Within r2SCAN with HSE06 band edges, a B atom occupying a Zr lattice site in HfZrO4 (HZO) [P2_1, No. 4] is found to have a ZPL energy for electron capture by the 0 charge state of 4.40 eV, a reorganisation energy λ for electron capture by a centre of charge 0 of 1.33 eV, an avg. phonon energy (e⁻ capture at q = 0) of 59 meV and a S (Huang–Rhys, lower bound) for e⁻ capture at q = 0 of 22.7.

Within r2SCAN with HSE06 band edges, a Cr atom occupying a Ta lattice site in BiTaO4 (bismuth tantalate) [Pnna, No. 52] is found to have a ZPL energy for electron capture by the -1 charge state of 2.29 eV, a reorganisation energy λ for electron capture by a centre of charge -1 of 1.14 eV, an avg. phonon energy (e⁻ capture at q = -1) of 73 meV, a S (Huang–Rhys, lower bound) for e⁻ capture at q = -1 of 15.5, a classical electron capture barrier for charge state -1 of 0.29 eV and an emission maximum assuming radiative electron capture by a center of charge -1 of 1.15 eV.

As on S's site in YPS4 [I41/acd] (site 32g at 0.09 0.11 0.0) was studied in r2SCAN with HSE06 band edges (remark: further charges may be stable), where its ZPL energy for electron capture by the 0 charge state equals 1.72 eV, its reorganisation energy λ for electron capture by a centre of charge 0 equals 1.01 eV, its avg. phonon energy (e⁻ capture at q = 0) equals 26 meV, its S (Huang–Rhys, lower bound) for e⁻ capture at q = 0 equals 38.3, its classical electron capture barrier for charge state 0 equals 0.12 eV and its emission maximum assuming radiative electron capture by a center of charge 0 equals 0.71 eV.

A vanadium atom occupying a Cd lattice site in Cd4SSe2Te [I-42m, No. 121] was studied in r2SCAN+rVV10 with HSE06 band edges, where its ZPL (h⁺ capture at q = 0) equals 1.25 eV, its reorganisation energy λ for hole capture by a centre of charge 0 equals 0.35 eV, its mean phonon energy ħω for hole capture at q = 0 equals 22 meV, its lower bound on the HR factor for hole capture at charge 0 equals 15.4, its classical barrier for nonradiative hole capture in charge state 0 equals 0.59 eV and its peak emission energy E_em for hole capture at charge 0 (if radiative) equals 0.90 eV.

The O self-interstitial in CaGa2O4 (calcium gallate) [Pna2_1, No. 33] was studied in r2SCAN with HSE06 band edges, where its ZPL (h⁺ capture at q = -1) equals 2.77 eV and its classical barrier for nonradiative hole capture in charge state -1 equals 0.03 eV.

Within r2SCAN with HSE06 band edges, Mn in an interstitial position in GaN (gallium nitride) is found to have a ZPL (h⁺ capture at q = +1) of 2.55 eV.

A missing P atom in AgBiP2S6 [P-1, No. 2] (site 2i at 0.06 0.39 0.93) was studied in r2SCAN+rVV10 with HSE06 band edges (remark: further charges may be stable), where its ZPL energy for electron capture by the 0 charge state equals 1.31 eV, its reorganisation energy λ for electron capture by a centre of charge 0 equals 0.63 eV, its avg. phonon energy (e⁻ capture at q = 0) equals 28 meV, its S (Huang–Rhys, lower bound) for e⁻ capture at q = 0 equals 22.3, its classical electron capture barrier for charge state 0 equals 0.18 eV and its emission maximum assuming radiative electron capture by a center of charge 0 equals 0.68 eV.

Within r2SCAN+rVV10 with HSE06 band edges, a Fe atom occupying a Mg lattice site in Hg2MgS3 [Cmc2_1, No. 36] (remark: further charges may be stable) is found to have a ZPL (h⁺ capture at q = 0) of 1.26 eV, a reorganisation energy λ for hole capture by a centre of charge 0 of 0.26 eV, a mean phonon energy ħω for hole capture at q = 0 of 30 meV, a lower bound on the HR factor for hole capture at charge 0 of 8.6, a classical barrier for nonradiative hole capture in charge state 0 of 0.96 eV and a peak emission energy E_em for hole capture at charge 0 (if radiative) of 1.00 eV.

Within r2SCAN with HSE06 band edges, a F atom occupying an O lattice site in β-silver metavanadate [Cm, No. 8] (site 2a at 0.29 0 0.62) (remark: further charges may be stable) is found to have a ZPL (h⁺ capture at q = 0) of 1.60 eV, a reorganisation energy λ for hole capture by a centre of charge 0 of 0.55 eV, a mean phonon energy ħω for hole capture at q = 0 of 76 meV, a lower bound on the HR factor for hole capture at charge 0 of 7.3 and a peak emission energy E_em for hole capture at charge 0 (if radiative) of 1.05 eV.

Within r2SCAN with HSE06 band edges, a Co atom occupying a Ni lattice site in 2H-barium nickelate is found to have a ZPL energy for electron capture by the +1 charge state of 1.93 eV, a reorganisation energy λ for electron capture by a centre of charge +1 of 0.51 eV, an avg. phonon energy (e⁻ capture at q = +1) of 50 meV, a S (Huang–Rhys, lower bound) for e⁻ capture at q = +1 of 10.2, a classical electron capture barrier for charge state +1 of 0.98 eV and an emission maximum assuming radiative electron capture by a center of charge +1 of 1.42 eV.

Within r2SCAN+rVV10 with HSE06 band edges, a F atom occupying a S lattice site in Sb2S3 (antimony trisulfide) [P-1, No. 2] (site 2i at 0.06 0.09 0.38) is found to have a ZPL (h⁺ capture at q = 0) of 1.41 eV, a reorganisation energy λ for hole capture by a centre of charge 0 of 0.75 eV, a mean phonon energy ħω for hole capture at q = 0 of 14 meV, a lower bound on the HR factor for hole capture at charge 0 of 52.6, a classical barrier for nonradiative hole capture in charge state 0 of 0.15 eV and a peak emission energy E_em for hole capture at charge 0 (if radiative) of 0.66 eV.

An Y atom occupying a Th lattice site in BaBr6Th [Pmma, No. 51] was studied in r2SCAN+rVV10 with HSE06 band edges (remark: further charges may be stable), where its ZPL energy for electron capture by the 0 charge state equals 3.01 eV, its reorganisation energy λ for electron capture by a centre of charge 0 equals 1.10 eV, its avg. phonon energy (e⁻ capture at q = 0) equals 17 meV, its S (Huang–Rhys, lower bound) for e⁻ capture at q = 0 equals 65.4, its classical electron capture barrier for charge state 0 equals 0.83 eV and its emission maximum assuming radiative electron capture by a center of charge 0 equals 1.91 eV.

Within r2SCAN with HSE06 band edges, a N atom occupying a Si lattice site in FeSi2 (iron disilicide) [Cmce, No. 64] (site 16g at 0.13 0.23 0.45) is found to have a ZPL energy for electron capture by the 0 charge state of 0.92 eV, a reorganisation energy λ for electron capture by a centre of charge 0 of 0.19 eV, an avg. phonon energy (e⁻ capture at q = 0) of 40 meV, a S (Huang–Rhys, lower bound) for e⁻ capture at q = 0 of 4.8, a classical electron capture barrier for charge state 0 of 0.69 eV and an emission maximum assuming radiative electron capture by a center of charge 0 of 0.73 eV.

Interstitial N in Al2(CN2)3 [R-3c] was studied in r2SCAN with HSE06 band edges, where its ZPL (h⁺ capture at q = -1) equals 2.39 eV, its reorganisation energy λ for hole capture by a centre of charge -1 equals 1.03 eV, its mean phonon energy ħω for hole capture at q = -1 equals 104 meV, its lower bound on the HR factor for hole capture at charge -1 equals 9.9, its classical barrier for nonradiative hole capture in charge state -1 equals 0.45 eV and its peak emission energy E_em for hole capture at charge -1 (if radiative) equals 1.37 eV.

Li on Cd's site in Mg3CdTe4 [P-4m2] was studied in r2SCAN+rVV10 with HSE06 band edges (remark: further charges may be stable), where its ZPL energy for electron capture by the 0 charge state equals 2.15 eV, its reorganisation energy λ for electron capture by a centre of charge 0 equals 0.44 eV, its avg. phonon energy (e⁻ capture at q = 0) equals 23 meV, its S (Huang–Rhys, lower bound) for e⁻ capture at q = 0 equals 19.1, its classical electron capture barrier for charge state 0 equals 1.70 eV and its emission maximum assuming radiative electron capture by a center of charge 0 equals 1.72 eV.

Within r2SCAN with HSE06 band edges, Cu in an interstitial position in Sr(NO3)2 (strontium nitrate) [Pa-3, No. 205] (remark: further charges may be stable) is found to have a ZPL (h⁺ capture at q = 0) of 4.26 eV, a reorganisation energy λ for hole capture by a centre of charge 0 of 0.86 eV, a mean phonon energy ħω for hole capture at q = 0 of 87 meV, a lower bound on the HR factor for hole capture at charge 0 of 9.9, a classical barrier for nonradiative hole capture in charge state 0 of 3.35 eV and a peak emission energy E_em for hole capture at charge 0 (if radiative) of 3.40 eV.

Antisite Zn on the Se sublattice in ZnSe (zinc selenide) was studied in r2SCAN with HSE06 band edges, where its ZPL (h⁺ capture at q = +1) equals 1.23 eV, its reorganisation energy λ for hole capture by a centre of charge +1 equals 0.55 eV, its mean phonon energy ħω for hole capture at q = +1 equals 18 meV, its lower bound on the HR factor for hole capture at charge +1 equals 31.0, its classical barrier for nonradiative hole capture in charge state +1 equals 0.21 eV and its peak emission energy E_em for hole capture at charge +1 (if radiative) equals 0.69 eV.

A Ca atom occupying an Y lattice site in Gd2S3-type yttrium oxide (site 4c at 0.18 0.25 0.2) was studied in r2SCAN with HSE06 band edges, where its ZPL energy for electron capture by the 0 charge state equals 3.41 eV, its reorganisation energy λ for electron capture by a centre of charge 0 equals 1.35 eV, its avg. phonon energy (e⁻ capture at q = 0) equals 61 meV, its S (Huang–Rhys, lower bound) for e⁻ capture at q = 0 equals 22.0, its classical electron capture barrier for charge state 0 equals 0.78 eV and its emission maximum assuming radiative electron capture by a center of charge 0 equals 2.06 eV.

The Te self-interstitial in Bi2O11Te4 [P2_1/c, No. 14] was studied in r2SCAN with HSE06 band edges, where its ZPL energy for electron capture by the +1 charge state equals 2.34 eV, its reorganisation energy λ for electron capture by a centre of charge +1 equals 1.17 eV, its avg. phonon energy (e⁻ capture at q = +1) equals 34 meV, its classical electron capture barrier for charge state +1 equals 0.30 eV, its emission maximum assuming radiative electron capture by a center of charge +1 equals 1.18 eV and its luminescence band width at room temperature for capture of an electron by the defect with charge +1 equals 0.62 eV.

A C atom occupying an O lattice site in pyrite-type magnesium peroxide was studied in r2SCAN with HSE06 band edges, where its ZPL energy for electron capture by the -1 charge state equals 4.00 eV, its reorganisation energy λ for electron capture by a centre of charge -1 equals 1.48 eV, its avg. phonon energy (e⁻ capture at q = -1) equals 88 meV, its S (Huang–Rhys, lower bound) for e⁻ capture at q = -1 equals 16.9, its classical electron capture barrier for charge state -1 equals 1.07 eV and its emission maximum assuming radiative electron capture by a center of charge -1 equals 2.52 eV.

A C atom occupying a N lattice site in InMg2N4P [Pmn2_1, No. 31] (site 2a at 0 0.39 0.08) was studied in r2SCAN with HSE06 band edges, where its ZPL (h⁺ capture at q = -1) equals 1.99 eV, its reorganisation energy λ for hole capture by a centre of charge -1 equals 0.63 eV, its mean phonon energy ħω for hole capture at q = -1 equals 67 meV, its lower bound on the HR factor for hole capture at charge -1 equals 9.5, its classical barrier for nonradiative hole capture in charge state -1 equals 0.73 eV and its peak emission energy E_em for hole capture at charge -1 (if radiative) equals 1.36 eV.

Within r2SCAN with HSE06 band edges, Mn on Li's site in LiBO2 [I-42d] (remark: further charges may be stable) is found to have a ZPL (h⁺ capture at q = 0) of 6.81 eV, a reorganisation energy λ for hole capture by a centre of charge 0 of 1.07 eV, a mean phonon energy ħω for hole capture at q = 0 of 106 meV, a lower bound on the HR factor for hole capture at charge 0 of 10.1, a classical barrier for nonradiative hole capture in charge state 0 of 7.67 eV and a peak emission energy E_em for hole capture at charge 0 (if radiative) of 5.73 eV.

Within r2SCAN with HSE06 band edges, a Te atom occupying a Sb lattice site in beta-antimony trioxide is found to have a ZPL (h⁺ capture at q = -3) of 1.87 eV, a reorganisation energy λ for hole capture by a centre of charge -3 of 0.76 eV, a mean phonon energy ħω for hole capture at q = -3 of 46 meV, a classical barrier for nonradiative hole capture in charge state -3 of 0.41 eV, a peak emission energy E_em for hole capture at charge -3 (if radiative) of 1.11 eV and a PL band width W(300 K) for hole capture by the -3 state of 0.52 eV.

Interstitial As in InAsSe3 [Cmc21] was studied in r2SCAN+rVV10 with HSE06 band edges (remark: further charges may be stable), where its ZPL (h⁺ capture at q = +2) equals 0.81 eV, its reorganisation energy λ for hole capture by a centre of charge +2 equals 0.52 eV, its mean phonon energy ħω for hole capture at q = +2 equals 10 meV, its lower bound on the HR factor for hole capture at charge +2 equals 50.8 and its classical barrier for nonradiative hole capture in charge state +2 equals 0.04 eV.